Compound	Space group	Method	Remark	Result
Cu3Mn3Te8	R-3m, No. 166	r2SCAN	-	volume of the conventional unit cell (hexagonal axes, Z = 3) 1060 Å³
KMnCl3	P4/mbm	PET-OMat-S (machine-learned potential)	not the ground state	cell volume (10 atoms) 254.2 Å³
LuNi4Au	F-43m, No. 216	LDA	-	unit cell volume 307.0 Å³; number of formula units Z 4; volume per atom 12.79 Å³
Zr2NiSi	P21/m	r2SCAN	-	unit cell volume 139.8 Å³; number of atoms in the cell 8